DFT results

DFT-r2SCAN predicts that amorphous Co65B25Si10 (remark: a learned potential made the glass) has a vibrational entropy at 300 K of 2.72 k_B per atom and a ZPE of 54.8 meV/atom. r²SCAN+rVV10 gives a-Sn₂₃.₉In₇.₄Al₃.₉O₆₄.₈ (remark: a learned potential made the glass) a vibrational entropy at 300 K of 2.35 k_B per atom and a ZPE of 69.4 meV/atom.